Calculated properties

We ran DFT-LDA on a neutral Al vacancy (next to 4 Al, 2 Cu, 6 Ni and 2 Ti) in TiNi2CuAl2 (Amm2) (24-atom cell, from the pure elements) (remark: doubtful: it includes the strain energy of another functional's geometry) and found that its defect formation energy is 2.2 eV.
When rhombohedral Ca2MgZn3 (No. 166) is calculated with r2SCAN meta-GGA, the V/N is 22 Å³/atom.
We ran r2SCAN meta-GGA on monoclinic Y2(CN2)3 (No. 12) and found that its bulk modulus B_0 is 109 GPa.
When orthorhombic Pt2RhGe (No. 69) is calculated with DFT (PBEsol), the ρ(300 K) is 53 μΩ-cm.
When tetragonal LaCoP (No. 109) is calculated with r2SCAN with spin–orbit coupling, the orbital moment μ_L of Co for spins parallel to the c axis is 0.081 μ_B and the μ_orb of Co (spins ∥ a) is 0.080 μ_B.
We ran r2SCAN+rVV10 on RbPd2Te3 (R-3m) and found that its B/G is 2.03, its speed of sound (longitudinal) is 2.64 km/s, its transverse sound velocity is 1.44 km/s, its mean acoustic wave velocity is 1.60 km/s, its Debye temperature T_D is 153 K and its minimum phonon thermal conductivity is 0.31 W m-1 K-1.
When LaSnGe2 (P4/mmm) is calculated with r2SCAN meta-GGA, the number of 5p electrons per tin atom in filled states is 2.3, the Sn 5p-band center vs. E_F (occupied states) is -2.97 eV, the number of 4s electrons per germanium atom in filled states is 1.5, the Ge 4s-band center vs. E_F (occupied states) is -7.97 eV, the number of 4p electrons per germanium atom in filled states is 2.4 and the Ge 4p-band center vs. E_F (occupied states) is -2.56 eV.
When tetragonal TaCoCu2Al4 (No. 123) is calculated with r2SCAN meta-GGA, the magnetization M is 0.2 Bohr magnetons per atom.